We ran PBE+D3(BJ) on GaAgCl4 (C2/m) and found that its volume of the unit cell is 275.1 Å³ and its number of atoms in the cell is 12.

When Nb2TaLiNa2O6 (R3m) is calculated with r2SCAN meta-GGA, the volume of the unit cell (hexagonal axes) is 376.2 Å³, the number of atoms in the cell is 36 and the volume per atom is 10.45 Å³.

When SnHgCuNaSSe3 (P1) is calculated with SevenNet-0 (machine-learned potential), the volume of the unit cell (Z = 1) is 220.1 Å³.

When PbMgSSe (P4/mmm) is calculated with DFT-LDA, the volume of the unit cell is 92.62 Å³ and the number of atoms in the cell is 4.